Simulation summary

- trichromium silicide (Pm-3n): revTPSS spin moment per Cr atom 0.00 μ_B